First-principles data

orthorhombic SnSrS3 [Pnma], Sn antisite on the S site, Wyckoff 4c, x = 0.47, y = 0.25, z = 0.1 by r2SCAN with HSE06 band edges (remark: further charges may be stable) => (4+/2+) level relative to the valence band maximum 0.69 eV, (4+/2+) level's depth below the conduction band minimum 0.92 eV, (2+/+) level relative to the valence band maximum 0.91 eV, (2+/+) level's depth below the conduction band minimum 0.70 eV
rhombohedral CaBa2C6O6N6 [R-3], K-for-Ba substitution by r2SCAN with HSE06 band edges (remark: further charges may be stable) => (0/-) level relative to the valence band maximum 1.42 eV, (0/-) level's depth below the conduction band minimum 4.61 eV
Zn3P2S8 [P-4n2], Cu on Zn's site, site 2a at 0 0 0 by HSE06 => (0/-) level relative to the valence band maximum 0.73 eV, (0/-) level's depth below the conduction band minimum 2.72 eV
X2-Lu2SiO5 [C2/c], As-for-Si substitution by HSE06 => (+/-) level relative to the valence band maximum 4.14 eV, (+/-) level's depth below the conduction band minimum 2.11 eV, (-/3-) level relative to the valence band maximum 5.45 eV, (-/3-) level's depth below the conduction band minimum 0.80 eV